Simulation summary

Q: What does r2SCAN give for an Y substitutional on Sr in Sr3FeN3 (No. 176) (1/12 substitution)?
A: The unit cell dimension a is 7.555 Å, the unit-cell parameter c is 5.256 Å, the average nearest-neighbor distance at the 5-coordinate dopant site is 2.488 Å and the relative change in mean atomic volume is -1.705 %.

Q: What does PBEsol give for CeSF (P4/nmm)?
A: The unit cell dimension a is 3.886 Å, the unit-cell parameter c is 6.899 Å, the calculated density is 6.093 g/cm³, the average distance from each atom to its closest neighbor is 2.636 Å and the min. internuclear distance is 2.530 Å.
Measurements on it find a = 4.01 Å (PbFCl type, X-ray powder diffraction) and a density of 5.62 g/cm³ (tetragonal PbFCl type, 298 K, directly measured, not X-ray).

Task: estimate the r2SCAN result for YAgAl (No. 189).
Answer: unit cell dimension a 7.224 Å, unit-cell parameter c 4.231 Å, calculated density 5.829 g/cm³, average distance from each atom to its closest neighbor 2.836 Å and min. internuclear distance 2.713 Å

Task: estimate the PBEsol result for Cd3Zn2Te5 (No. 119).
Answer: unit cell dimension a 4.459 Å, unit-cell parameter c 31.79 Å, calculated density 5.811 g/cm³ and average distance from each atom to its closest neighbor 2.710 Å